Computed values

optB88-vdW predicts that ZrHf2S4Te2 [P3m1] has a volume of the conventional unit cell of 227.2 Å³ and a number of atoms in the cell of 9.

r²SCAN predicts that Mn12Mg2P7 [P-6] has a volume of the conventional unit cell of 279.3 Å³ and a number of formula units Z of 1.

PBEsol predicts that antifluorite Ca2Si has a volume of the conventional unit cell of 357.5 Å³ and a number of atoms in the cell of 12.

r²SCAN+rVV10 predicts that Zn2P2S6 [C2/m] has a volume of the conventional unit cell (Z = 2) of 395.8 Å³.